Task: estimate the DFT-LDA result for Mg₂Zn₃O₅ (magnesium zinc oxide) (space group Cm, no. 8).
Answer: cell volume 229.0 Å³, number of formula units Z 2 and volume per atom 11.45 Å³

Q: What does r2SCAN+D3(BJ)-ATM give for AgCuZnSiSe4 (space group I-4)?
A: The cell volume is 357.0 Å³, the number of atoms in the cell is 16 and the volume per atom is 22.31 Å³.

Task: estimate the MACE-MPA-0 (machine-learned potential) result for La3TiAl2O9 (space group P4/mmm).
Answer: cell volume 172.7 Å³ and number of atoms in the cell 15

Task: estimate the SevenNet-l3i5 (machine-learned potential) result for SiTiN₂ (space group R3̄m, no. 166).
Answer: cell volume (hexagonal axes) 97.94 Å³ and number of atoms in the cell 12

Task: estimate the DFT (r2SCAN) result for Al2O3 (space group R3m).
Answer: cell volume (hexagonal axes) 135.2 Å³ and number of atoms in the cell 15

Q: What does r2SCAN+rVV10 give for CaSb₃ (calcium antimonide) (space group P1̄, no. 2)?
A: The cell volume (Z = 2) is 238.4 Å³.

Task: estimate the DFT (r2SCAN) result for Ru4Ga3Ge4 (space group P-4c2).
Answer: cell volume 653.0 Å³ and number of formula units Z 4

Q: What does SevenNet-l3i5 (machine-learned potential) give for NbZrCaPbO₆ (space group F4̄3m, no. 216)?
A: The cell volume (40 atoms) is 565.2 Å³ and the volume per atom is 14.13 Å³.

Task: estimate the HISS result for Ag₃BiS₄ (silver bismuth sulfide) (space group I4̄2m, no. 121).
Answer: cell volume 401.9 Å³ and number of formula units Z 2

Task: estimate the B3LYP result for rock-salt rubidium bromide.
Answer: cell volume (Z = 4) 353.4 Å³

Task: estimate the DFT (r2SCAN) result for LaPbBaPO₆ (space group F4̄3m, no. 216).
Answer: cell volume 549.0 Å³ and number of formula units Z 4

Task: estimate the SevenNet-0 (machine-learned potential) result for TiTaCo₆ intermetallic (space group P4/mmm, no. 123).
Answer: cell volume (8 atoms) 94.60 Å³ and volume per atom 11.82 Å³

Q: What does DFT (r2SCAN) give for SrZnIn₆ intermetallic (space group P4/mmm, no. 123)?
A: The cell volume (8 atoms) is 216.7 Å³.

Q: What does DFT (r2SCAN) give for Hg₂Cd₃Te₅ (mercury cadmium telluride) (space group R3m, no. 160)?
A: The cell volume (hexagonal axes) is 1061 Å³ and the number of formula units Z is 3.

Task: estimate the DFT (r2SCAN) result for La2PtCuGe4 (space group Amm2).
Answer: cell volume (Z = 2) 330.9 Å³

Task: estimate the HSE06+D3(BJ) result for Bi₃ScSe₂Te₄ (space group Pm, no. 6).
Answer: cell volume 295.6 Å³ and number of atoms in the cell 10